Calculated properties

Crystal	Space group	Method	Mean Bader basin volume (Mg) [Å³]	Mean Bader basin volume (Ti) [Å³]	Mean Bader basin volume (O) [Å³]
Mg3Ti9O20	P1	r²SCAN+U	4.7	7.3	14.4